Computed values

## Ti4InC2 (space group Cmcm)
r2SCAN results
remark: the magnetic order is undecided
magnetic moment per formula unit: 0.00 μB

## YbNiSiF (space group P4/nmm)
r2SCAN results
magnetic moment per formula unit: 0.00 μB

## NpAu2Ge2 (space group I4/mmm)
HSE06 results
remark: not the ground state; doubtful: the cells may be in different spin or electronic states, so their differences needn't come from the stated change
magnetic moment per formula unit: 4.12 μB

## TiNi6Sb (space group P4/mmm)
r2SCAN results
magnetic moment per formula unit: 0.00 μB